First-principles data

crystal & symmetry & method & result \\
\hline
NaPbYBr6 & P-31c & r2SCAN shifted to the HSE06 gap with spin–orbit coupling & static refractive index n(0) 1.99; ε_inf 3.96; real part of the complex refractive index at 589 nm 2.08; Δn(λ → ∞) 0.016; birefringence value (Δn) at λ = 589 nm 0.015; Abbe number 15 \\
sigma-dinickel diphosphate & - & r2SCAN+U shifted to the HSE06 gap & static refractive index n(0) 1.74; ε_inf 3.03; real part of the complex refractive index at 589 nm 1.76; Δn(λ → ∞) 0.014; birefringence value (Δn) at λ = 589 nm 0.015; Abbe number 60 \\
C23H13NO2 & P21/m & r2SCAN+rVV10 shifted to the HSE06 gap & static refractive index n(0) 1.97; ε_inf 3.89; real part of the complex refractive index at 589 nm 2.14; Δn(λ → ∞) 0.495; birefringence value (Δn) at λ = 589 nm 0.706; direct absorption onset at α = 1 μm⁻¹ 2.37 eV \\
CsAtBr4 & C2/c & r2SCAN+rVV10 shifted to the HSE06 gap & static refractive index n(0) 2.18; ε_inf 4.76; real part of the complex refractive index at 589 nm 2.36; Δn(λ → ∞) 0.367; birefringence value (Δn) at λ = 589 nm 0.468; Abbe number 8.1 \\
Sr2(BO3)Br & P-3m1 & r2SCAN shifted to the HSE06 gap & static refractive index n(0) 1.71; ε_inf 2.93; real part of the complex refractive index at 589 nm 1.73; Δn(λ → ∞) 0.020; birefringence value (Δn) at λ = 589 nm 0.022; Abbe number 50 \\
BaMn2AsP & I4mm & r2SCAN shifted to the HSE06 gap & static refractive index n(0) 3.31; ε_inf 10.9; real part of the complex refractive index at 589 nm 3.75; Δn(λ → ∞) 0.110; birefringence value (Δn) at λ = 589 nm 0.342; direct absorption onset at α = 1 μm⁻¹ 1.21 eV \\
ThV2O6(SeO3) & Pbcm & r2SCAN shifted to the HSE06 gap & static refractive index n(0) 2.11; ε_inf 4.47; real part of the complex refractive index at 589 nm 2.18; Δn(λ → ∞) 0.095; birefringence value (Δn) at λ = 589 nm 0.102; Abbe number 21 \\
RaMg(CO3)2 & R-3m & r2SCAN shifted to the HSE06 gap & static refractive index n(0) 1.65; ε_inf 2.73; real part of the complex refractive index at 589 nm 1.67; Δn(λ → ∞) 0.155; birefringence value (Δn) at λ = 589 nm 0.163; Abbe number 72 \\
Ba6Y2PtRu3O18 & P3m1 & r2SCAN shifted to the HSE06 gap & static refractive index n(0) 2.38; ε_inf 5.65; real part of the complex refractive index at 589 nm 2.56; Δn(λ → ∞) 0.285; birefringence value (Δn) at λ = 589 nm 0.789; direct absorption onset at α = 1 μm⁻¹ 1.49 eV \\
KLaSi(CN2)4 & P2_12_12 & r2SCAN shifted to the HSE06 gap & static refractive index n(0) 1.77; ε_inf 3.12; real part of the complex refractive index at 589 nm 1.80; Δn(λ → ∞) 0.390; birefringence value (Δn) at λ = 589 nm 0.426; Abbe number 30 \\
ordered BiTe0.5S2.5 & Cmcm & r2SCAN+rVV10 shifted to the HSE06 gap & static refractive index n(0) 3.72; ε_inf 13.8; real part of the complex refractive index at 589 nm 3.88; Δn(λ → ∞) 1.853; birefringence value (Δn) at λ = 589 nm 1.291; direct absorption onset at α = 1 μm⁻¹ 0.91 eV \\
CsCo2InCl8 & R-3 & r2SCAN+U+rVV10 shifted to the HSE06 gap & static refractive index n(0) 1.80; ε_inf 3.24; real part of the complex refractive index at 589 nm 1.84; Δn(λ → ∞) 0.017; birefringence value (Δn) at λ = 589 nm 0.024; Abbe number 29 \\